Calculations on Zr3GeO8 (Pmm2, No. 25) with rigid-ion Morse (force field) (remark: doubtful: it relaxed to a cell whose proportions differ from the given one's by over 8%) yield a cell volume (Z = 1) of 134.2 Å³.
With rVV10, we obtain for lithium copper hafnium bromide (LiCuHfBr6) (R3, No. 146) a unit cell volume (hexagonal axes) of 733.6 Å³ and a number of formula units Z of 3.
Calculations on Mg6Sb3As (Cm, No. 8) with PET-MAD-S 1.6 (machine-learned potential) yield a cell volume of 497.3 Å³ and a number of formula units Z of 2.
With r2SCAN+D3(BJ), we obtain for zinc thiogallate (ZnGa2S4) (R-3m, No. 166) a unit-cell volume (hexagonal axes, 21 atoms) of 420.1 Å³.
With r2SCAN-L, we obtain for Zr2WN3 (Immm) a volume of the conventional unit cell (12 atoms) of 137.3 Å³.
Calculations on TiGeO4 (P21/c) with DFT-PBEsol yield a unit cell volume of 118.9 Å³ and a number of atoms in the cell of 12.
With DFT (r2SCAN), we obtain for the Zr-V-W compound ZrVW (Imma, No. 74) a cell volume V (12 atoms) of 209.8 Å³.
Calculations on magnesium cadmium zinc sulfide (MgCd2ZnS4) (R3m, No. 160) with SevenNet-0 (machine-learned potential) yield a volume of the unit cell (hexagonal axes, 24 atoms) of 573.5 Å³.